Calculated properties

We ran PET-MAD-S 1.6 (machine-learned potential) on trigonal SnSiGe2 (space group P3m1, no. 156) and found that its unit-cell volume is 300.2 Å³ and its number of formula units Z is 3.
When Cs2Pt (space group P63/mmc) is calculated with r2SCAN+rVV10, the unit cell volume (6 atoms) is 216.2 Å³.
When Ag2CdO4 (space group P-1) is calculated with r²SCAN, the unit cell volume (Z = 1) is 103.9 Å³.
When orthorhombic CaRhSi (space group Pnma, no. 62) is calculated with r²SCAN, the cell volume V is 215.3 Å³ and the number of formula units Z is 4.
We ran HSE06 on cubic Fr2KAlCl6 (space group Fm-3m, no. 225) and found that its unit cell volume is 1253 Å³ and its number of atoms in the cell is 40.
When CuAs2O6 (space group P-1) is calculated with SevenNet-l3i5 (machine-learned potential), the cell volume (Z = 1) is 138.9 Å³.
When monoclinic Sr4Cu2Al3 (space group C2/m, no. 12) is calculated with r²SCAN, the cell volume V is 509.8 Å³ and the number of atoms in the cell is 18.
We ran r²SCAN on orthorhombic Sc2NbCrC3 (space group Cmcm, no. 63) and found that its volume of the conventional unit cell is 354.2 Å³ and its number of atoms in the cell is 28.
When Cu4Bi2O (space group P1) is calculated with r2SCAN+rVV10, the cell volume V is 1334 Å³ and the number of atoms in the cell is 77.
We ran r2SCAN+rVV10 on calcite-type gallium borate and found that its volume of the unit cell (hexagonal axes, 30 atoms) is 255.3 Å³.
When MoAs (space group P63/mmc) is calculated with LDA, the volume of the unit cell is 62.35 Å³ and the number of formula units Z is 2.
When tetragonal Ba2NbTiO6 (space group P4/mmm, no. 123) is calculated with PBE, the cell volume (10 atoms) is 137.7 Å³.
We ran PBE on PrNi2 (space group Fd-3m) and found that its unit-cell volume is 400.8 Å³ and its number of atoms in the cell is 24.
When orthorhombic Al4P3As (space group Amm2, no. 38) is calculated with optB88-vdW, the unit cell volume is 350.7 Å³, the number of formula units Z is 2 and the volume per atom is 21.92 Å³.
When Fe3CoNi2 (space group C2/m) is calculated with SevenNet-0 (machine-learned potential), the unit cell volume is 272.2 Å³, the number of formula units Z is 4 and the volume per atom is 11.34 Å³.
We ran PBE on tetragonal GeSi7 (space group P-4m2, no. 115) and found that its unit cell volume is 166.3 Å³ and its number of formula units Z is 1.
When monoclinic Cu2ZnSiS3Se (space group Cm, no. 8) is calculated with PET-MAD-S 1.6+D3(BJ) (machine-learned potential), the unit cell volume (Z = 2) is 293.3 Å³.
We ran r2SCAN+D3(BJ) on Ti3S2Se4 (space group P3m1) and found that its conventional cell volume is 188.1 Å³ and its number of atoms in the cell is 9.
We ran r2SCAN+rVV10 on TlAlHf2O7 (space group Cmcm) and found that its cell volume (Z = 4) is 479.6 Å³.
We ran MACE-MPA-0 (machine-learned potential) on tetragonal LuYTi2O6 (space group P4/mmm, no. 123) and found that its volume of the unit cell (Z = 1) is 116.6 Å³.
We ran PBEsol on hexagonal Cu6In2SnSb (space group P-6m2, no. 187) and found that its conventional cell volume (10 atoms) is 168.1 Å³.
We ran GAM on MgCdScN (space group P2/m) and found that its conventional cell volume (Z = 2) is 151.0 Å³.
When monoclinic AgTe2 (space group C2/c, no. 15) is calculated with PET-OMat-S (machine-learned potential), the cell volume V (24 atoms) is 659.0 Å³.
When cubic In4Sb3As (space group P-43m, no. 215) is calculated with PET-OMat-S (machine-learned potential), the volume of the unit cell (8 atoms) is 278.0 Å³.
We ran PBE on CaFe2P2 (space group I4/mmm) and found that its cell volume is 146.4 Å³ and its number of atoms in the cell is 10.
When CsNbMoTcS3 (space group P21/m) is calculated with r2SCAN+rVV10, the volume of the unit cell is 329.8 Å³ and the number of atoms in the cell is 14.
When orthorhombic Ta5Nb3N8 (space group Amm2, no. 38) is calculated with HSE12s, the volume of the unit cell is 333.1 Å³ and the number of formula units Z is 2.
When cubic RhNiZn2 (space group Fm-3m, no. 225) is calculated with PBEsol, the cell volume (Z = 4) is 197.8 Å³.
We ran PW91 on shandite-type Ni3Sn2S2 (space group R-3m) and found that its unit cell volume (hexagonal axes) is 355.4 Å³ and its number of atoms in the cell is 21.
We ran PET-OMat-S (machine-learned potential) on TaRu2 (space group I41/amd) and found that its unit cell volume is 366.0 Å³ and its number of atoms in the cell is 24.
We ran r2SCAN+rVV10 on monoclinic Sn2RuSe6 (space group C2/m, no. 12) and found that its conventional cell volume (Z = 8) is 1753 Å³ and its volume per atom is 24.35 Å³.
We ran r²SCAN on infinite-layer SrCuO2 (space group P4/mmm, no. 123) and found that its unit cell volume is 52.64 Å³ and its number of atoms in the cell is 4.